rhombohedral TiSrO₃ in R3̄ / DFT (r2SCAN) / second-order elastic constant C11 241 GPa / second-order elastic constant C12 118 GPa / second-order elastic constant C13 70.5 GPa / second-order elastic constant C33 187 GPa / second-order elastic constant C44 49.5 GPa / second-order elastic constant C14 5.0 GPa
tetragonal AlTaIr₂ in I4/mmm / DFT (r2SCAN) / second-order elastic constant C11 369 GPa / second-order elastic constant C12 252 GPa / second-order elastic constant C13 194 GPa / second-order elastic constant C33 457 GPa / second-order elastic constant C44 99.3 GPa / second-order elastic constant C66 211 GPa
monoclinic Pd₃RhZr₄ in Pm / DFT (r2SCAN) / second-order elastic constant C11 196 GPa / second-order elastic constant C12 145 GPa / second-order elastic constant C13 135 GPa / second-order elastic constant C22 217 GPa / second-order elastic constant C23 126 GPa / second-order elastic constant C33 146 GPa
rhombohedral CdMg₃Cs₄F₁₂ in R3̄m / DFT (r2SCAN) / second-order elastic constant C11 84.1 GPa / second-order elastic constant C12 35.0 GPa / second-order elastic constant C13 33.8 GPa / second-order elastic constant C33 107 GPa / second-order elastic constant C44 23.4 GPa / second-order elastic constant C14 -0.4 GPa
FePS3 in C2/m / r²SCAN+rVV10 / second-order elastic constant C46 -0.6 GPa
tetragonal CdTl₄I₆ in P4/mnc / r²SCAN+rVV10 / second-order elastic constant C11 28.5 GPa / second-order elastic constant C12 12.8 GPa / second-order elastic constant C13 15.0 GPa / second-order elastic constant C33 30.8 GPa / second-order elastic constant C44 12.8 GPa / second-order elastic constant C66 13.0 GPa
orthorhombic ScLa₂SbO₇ in Imma / DFT (r2SCAN) / second-order elastic constant C44 95.5 GPa / second-order elastic constant C55 92.4 GPa / second-order elastic constant C66 81.3 GPa
monoclinic AlAgP₂Se₆ in C2 / r²SCAN+rVV10 / second-order elastic constant C46 -1.2 GPa
monoclinic AlNaP₂O₇ in P2₁/c / DFT (r2SCAN) / second-order elastic constant C46 -4.5 GPa
orthorhombic BeO₂H₂ in P2₁2₁2₁ / DFT (r2SCAN) / second-order elastic constant C11 105 GPa / second-order elastic constant C12 5.0 GPa / second-order elastic constant C13 40.3 GPa / second-order elastic constant C22 121 GPa / second-order elastic constant C23 51.7 GPa / second-order elastic constant C33 98.6 GPa
orthorhombic Ba₃C₂N₄ in Immm / DFT (r2SCAN) / second-order elastic constant C44 25.9 GPa / second-order elastic constant C55 24.6 GPa / second-order elastic constant C66 28.1 GPa
tetragonal Ga₂MoTi₂ in P4/mbm / DFT (r2SCAN) (remark: elastically unstable) / second-order elastic constant C11 172 GPa / second-order elastic constant C12 225 GPa / second-order elastic constant C13 95.5 GPa / second-order elastic constant C33 227 GPa / second-order elastic constant C44 113 GPa / second-order elastic constant C66 101 GPa
MgZr3O in Cmcm / DFT (r2SCAN) / second-order elastic constant C44 61.4 GPa / second-order elastic constant C55 66.2 GPa / second-order elastic constant C66 79.3 GPa
monoclinic Zr₃ScY₂N₆ in C2/m / DFT (r2SCAN) / second-order elastic constant C44 166 GPa / second-order elastic constant C55 165 GPa / second-order elastic constant C66 159 GPa / second-order elastic constant C15 -14.2 GPa / second-order elastic constant C25 12.7 GPa / second-order elastic constant C35 0.7 GPa
ScNiZn11 in C2/m / DFT (r2SCAN) / second-order elastic constant C44 77.5 GPa / second-order elastic constant C55 55.9 GPa / second-order elastic constant C66 43.2 GPa / second-order elastic constant C15 -4.7 GPa / second-order elastic constant C25 1.9 GPa / second-order elastic constant C35 4.6 GPa
orthorhombic V₃LaO₉ in C222₁ / DFT (r2SCAN) / second-order elastic constant C11 117 GPa / second-order elastic constant C12 41.8 GPa / second-order elastic constant C13 12.7 GPa / second-order elastic constant C22 75.7 GPa / second-order elastic constant C23 3.3 GPa / second-order elastic constant C33 69.8 GPa
tetragonal Sn₄MnSe₅ in I4 / r²SCAN+rVV10 / second-order elastic constant C16 -17.6 GPa
double perovskite UNiSr₂O₆ / r²SCAN+U / second-order elastic constant C11 205 GPa / second-order elastic constant C12 98.7 GPa / second-order elastic constant C13 102 GPa / second-order elastic constant C22 187 GPa / second-order elastic constant C23 90.7 GPa / second-order elastic constant C33 200 GPa
orthorhombic Ga₉Mg₂La₃ in Immm / DFT (r2SCAN) / second-order elastic constant C44 54.0 GPa / second-order elastic constant C55 52.4 GPa / second-order elastic constant C66 51.9 GPa
cubic SnCdLi₂ in F4̄3m / DFT (r2SCAN) / second-order elastic constant C11 57.6 GPa / second-order elastic constant C12 35.4 GPa / second-order elastic constant C44 49.6 GPa
monoclinic Ag₂SO₄F in C2 / r²SCAN+rVV10 / second-order elastic constant C44 17.0 GPa / second-order elastic constant C55 42.7 GPa / second-order elastic constant C66 19.3 GPa / second-order elastic constant C15 -35.1 GPa / second-order elastic constant C25 -6.4 GPa / second-order elastic constant C35 -21.2 GPa
hexagonal Pd₃Mg₂Sr in P6/mmm / DFT (r2SCAN) / second-order elastic constant C11 122 GPa / second-order elastic constant C12 45.5 GPa / second-order elastic constant C13 52.7 GPa / second-order elastic constant C33 145 GPa / second-order elastic constant C44 32.7 GPa
monoclinic CrWY₂C₃ in Cm / DFT (r2SCAN) / second-order elastic constant C44 67.1 GPa / second-order elastic constant C55 86.3 GPa / second-order elastic constant C66 91.5 GPa / second-order elastic constant C15 -30.2 GPa / second-order elastic constant C25 11.9 GPa / second-order elastic constant C35 10.9 GPa
monoclinic SnScCuS₃ in P2₁/m / DFT (r2SCAN) / second-order elastic constant C46 2.2 GPa